Calculated properties

- Ni2CuIn (No. 139): GGA-PBEsol unit cell volume 102.0 Å³, number of formula units Z 2